Calculated properties

When Ca2HfZrSbP3 (#6) (at 4 GPa) is calculated with DFT-LDA, the D(E) averaged from about 0.2 eV below to about 0.2 eV above EF is 0.194 states/eV per atom.
When holes in cubic CsSnBr3 (Pm-3m) is calculated with r²SCAN with spin–orbit coupling (remark: The undoped crystal's own electrons and holes change the coefficient by 10 μV/K or more up to 10¹⁸ per cm³ at 600 K and up to 10¹⁸ at 900 K, and the second set's often at heavier doping and lower temperature too. Those values hang on the gap, and on giving electrons and holes the same relaxation time. r2SCAN usually makes a gap too narrow. HSE06 gives these bands a gap of 0.34 eV), the max. power factor/τ (T = 300 K) is 0.62 ×10¹⁰ W/(m K² s), the max. power factor/τ (T = 600 K) is 2.2 ×10¹⁰ W/(m K² s) and the max. power factor/τ (T = 900 K) is 5.0 ×10¹⁰ W/(m K² s).
We ran HSE06 hybrid DFT on ordered CaS0.5Te0.5 (#123) and found that its atomic volume is 28.1 Å³ per atom.
When a Sc4SbTe4(001) slab (#12) (outermost layer Te, subsurface Sc, Te and Sc) is calculated with r²SCAN+rVV10, the shift of the outer Te atoms toward the vacuum, relative to the slab midplane is 0.06 angstrom.
We ran r2SCAN meta-GGA on ZnBeSe2 (#31) (evaluated at temperature T = 300 K) and found that its lattice thermal conductivity is 18 W/m·K, its monoisotopic lattice thermal conductivity is 19 W/m·K, its phonon thermal conductivity for a grain size of 100 nm is 8.1 W/m·K, its thermal diffusivity due to phonons is 9.8 mm²/s, its CV per unit volume is 1.84 MJ/(m³ K) and its heat-capacity-weighted relative anharmonic linewidth (% of phonon frequency) is 0.66.
We ran r2SCAN meta-GGA on Hf2NbAg (P4/mmm) (remark: elastically unstable) and found that its ρ_calc is 11.7 g/cm³.
When the (0001) surface of CoNi (R-3m) (8.0 Å film) is calculated with HSE06 hybrid DFT (remark: doubtful: the run may have ended in a false, metastable or unconverged electronic or spin state), the electron work function is 4.85 eV.
When TiSn2Pt2Se10 (P3m1) (+2.4% uniaxial strain along [1-100]) is calculated with r²SCAN+rVV10, the atomic volume is 23.6 Å³ per atom.